{"compound": "tetragonal ordered Mg₀.₅Hg₀.₅S", "space_group": "#122", "method": "r2SCAN meta-GGA", "remark": "signs depend on the cell's orientation", "purely electronic Pockels coefficient r63 [pm/V]": -2.75, "purely electronic Pockels coefficient r41 [pm/V]": -2.71}